Ti-Cd compound Ti2Cd (space group No. 139) by DFT-HSE06 -> volume of the conventional unit cell (Z = 2) 109.4 Å³, volume per atom 18.24 Å³
Dy2CuGe4O12 (space group No. 2) by DFT-r2SCAN -> volume of the conventional unit cell (19 atoms) 250.4 Å³